Simulation summary

HSE06 gives AgNiSn intermetallic (space group P4₂/mmc, no. 131) a volume of the unit cell of 109.0 Å³ and a number of formula units Z of 2.
PBEsol predicts that α-cristobalite germanium dioxide has a volume of the unit cell of 178.5 Å³ and a number of formula units Z of 4.
PET-OMat-S (machine-learned potential) gives Sc₂Ta₅VRu₈ intermetallic (space group I4/mmm, no. 139) a volume of the unit cell (32 atoms) of 504.4 Å³ and a volume per atom of 15.76 Å³.
r2SCAN gives Nb2Co3 (space group I4/mmm) (remark: doubtful: a missing or small moment may come from starting with too little spin, or none) a volume of the unit cell of 132.7 Å³ and a number of formula units Z of 2.
HSE06 predicts that lanthanum yttrium chloride (La₂YCl₉) (space group P6₃, no. 173) has a volume of the unit cell of 781.2 Å³ and a number of atoms in the cell of 24.
r²SCAN+rVV10 gives LiZr3Co3SnBi2 (space group P3m1) a volume of the unit cell of 177.9 Å³, a number of formula units Z of 1 and a volume per atom of 17.79 Å³.
BEEF-vdW predicts that ZrRhPdAu intermetallic (space group Pmmm, no. 47) has a volume of the unit cell (4 atoms) of 67.67 Å³.
r2SCAN predicts that yttrium actinium osmium phosphide (YAcOs₄P₄) (space group P4/mmm, no. 123) has a volume of the unit cell of 174.1 Å³, a number of formula units Z of 1 and a volume per atom of 17.41 Å³.
r2SCAN predicts that LaPd2Al2 (space group I4/mmm) has a volume of the unit cell of 200.1 Å³ and a number of formula units Z of 2.
BEEF-vdW predicts that PdAg intermetallic (space group Fd3̄m, no. 227) has a volume of the unit cell (32 atoms) of 543.1 Å³ and a volume per atom of 16.97 Å³.
PBE gives Mn₂₄Co₄Al intermetallic (space group I4̄3m, no. 217) a volume of the unit cell of 637.4 Å³, a number of formula units Z of 2 and a volume per atom of 10.99 Å³.
PBE predicts that lithium tetrafluoroborate (LiBF₄) (space group P3₁21, no. 152) has a volume of the unit cell of 248.4 Å³, a number of atoms in the cell of 18 and a volume per atom of 13.80 Å³.